formula, functional, remark, φBp [eV]
MoZr on top of amorphous Al2O3, r2SCAN with HSE06 band edges, a learned potential made the glass; doubtful, 4.59
crystalline Ta3Ag on top of amorphous ZrO2, r2SCAN with HSE06 band edges, a learned potential made the glass; doubtful, 4.071
"crystalline NbZrC2 on top of amorphous Al2O3, with 2 O/nm² at the interface", r2SCAN with HSE06 band edges, a learned potential made the glass; doubtful, 4.504
Ir3Ti on amorphous HfO2, r2SCAN with HSE06 band edges, a learned potential made the glass; doubtful, 3.45